Calculated properties

Q: What does r²SCAN give for orthorhombic V<sub>2</sub>MnFe<sub>6</sub>Al<sub>3</sub> (001) (No. 71) (remark: may be polar)?
A: The surface energy is 2.51 J/m².

Q: What does r²SCAN give for the (010) surface of Pd2InSb (P21/c) (9.4 Å film)?
A: The surface energy is 0.93 J/m².

Task: estimate the r²SCAN result for trigonal ordered Ba<sub>0.5</sub>Ca<sub>0.5</sub>CrO<sub>4</sub> (10-12) (No. 164) (terminated by O over CrO<sub>3</sub>).
Answer: surface energy 0.41 J/m²

Task: estimate the HSE result for monoclinic Pb<sub>4</sub>CdTe<sub>5</sub> (100) (No. 12) (film thickness 11.6 Å).
Answer: surface energy 0.34 J/m²